cubic Sc₂O₃, hydrogen replacing oxygen by DD-RSH-CAM -> (+1/0) defect level above the top of the valence band 6.09 eV, (+1/0) defect level below the bottom of the conduction band 1.20 eV, (0/-1) defect level above the top of the valence band 6.42 eV, (0/-1) defect level below the bottom of the conduction band 0.86 eV
Nb₂B (I4/mcm, #140) by r2SCAN -> interband imaginary permittivity ε″ at 3 eV 19, interband imaginary permittivity ε″ at 5 eV 12
LaCrAl₄ (Pmma, #51) by r2SCAN -> magnetic moment at the Cr site 2.59 Bohr magnetons
Ba₇Ga₁₀ (R-3m, #166) by r2SCAN -> saturation magnetisation μ_0M_s 0.018 T, spin polarization at the Fermi level 5 %
ThMn12-type ZrFe12 (I4/mmm) by r2SCAN -> stiffness coefficient c11 260 GPa, stiffness coefficient c12 118 GPa, stiffness coefficient c13 105 GPa, stiffness coefficient c33 253 GPa, stiffness coefficient c44 79.7 GPa, stiffness coefficient c66 70.5 GPa
TiNi₂Ga/6H-SiC (000-1) by r²SCAN with HSE06 band edges (remark: this method failed its lab check) -> Schottky barrier to the conduction band 1.22 eV, Schottky barrier to the valence band 1.69 eV
Ag₂IrCuAl₂ (F222, #22) by HSE06 -> calculated VBM–CBM gap 0.0 eV
KCuAlF₆ (Pnma, #62) by r2SCAN -> m*_h,b 20 mₑ, hole effective mass along [001] 24 mₑ
BaAg₆Sb₂ (P4/mmm, #123) by r2SCAN -> N(E_F) with SOC 0.25 per eV per atom
Al₂WO₆(101) (P4₂/mnm, #136), O-terminated, with Al, O, O and W beneath by r2SCAN -> surface formation energy 1.2 J m⁻²
Sb₄SiSe₂S₆ (R3m, #160) by r2SCAN -> ΔE_f -0.4 eV per atom
SrAu10Zn2 (Fmmm) by r2SCAN -> interband imaginary permittivity ε″ at 0.5 eV 93, interband imaginary permittivity ε″ at 0.75 eV 64, interband imaginary permittivity ε″ at 1 eV 49, interband imaginary permittivity ε″ at 1.25 eV 39, interband imaginary permittivity ε″ at 1.5 eV 28, interband imaginary permittivity ε″ at 2 eV 12
SrS (Pm-3m, #221), holes in the valence band by r²SCAN+SOC -> S (300 K, doping 1e+18 cm⁻³) 534 μV K⁻¹, S (300 K, doping 1e+19 cm⁻³) 338 μV K⁻¹, S (300 K, doping 1e+20 cm⁻³) 156 μV K⁻¹, S (300 K, doping 1e+21 cm⁻³) 47 μV K⁻¹
amorphous GaO (atomic ratio Ga:O = 40:60), gallium vacancy by HSE06 (remark: this method missed its lab check; a learned potential made the glass; only 2 of 6 sites gave a value) -> standard deviation of the site distribution of vertical levels for the -2 to -1 transition, referenced to the valence band top 0.06 eV
wurtzite GaN (P63mc), Ca on Ga's site next to Si on Ga's site by r2SCAN -> lowest calculated energy vs. the NN pair (charge 0, separation 4.5 Å) 0.33 eV
HfVSe₂Te₂ (P-6m2, #187) by optB88-vdW -> net spin moment 0.2 μB/atom